Calculated properties

| compound | symmetry | system | method | remark | binding energy of a single interstitial Br atom [eV] |
|---|---|---|---|---|---|
| Hf$_{5}$CN$_{4}$ | R-3m | bromine interstitial defect (Br$_\text{i}$) | r²SCAN | with one N atom pushed out of its site, with the framework broken | -8.97 |